Computed values

1. Cs$_{3}$RbAu$_{2}$As$_{2}$ (Pm, No. 6), same cell size and shape as Cs$_{3}$RbAu$_{2}$Sb$_{2}$: DFT (r2SCAN) (remark: doubtful) mean clamped-ion dielectric constant 6.133, n$_{avg}$ (long-wavelength limit, mean over directions) 2.477